RhRu2ScC [P4/mmm, no. 123] | DFT-r2SCAN | R(450 nm) 52 % | R(550 nm) 52 % | R(633 nm) 48 % | R(650 nm) 48 %
Ru2VGa [Fm-3m] | HSE06 + SOC | S (undoped, τ ∝ 1/DOS, 300 K) 54 μV/K | S (undoped, τ ∝ 1/DOS, 600 K) 37 μV/K | S (undoped, τ ∝ 1/DOS, 900 K) 41 μV/K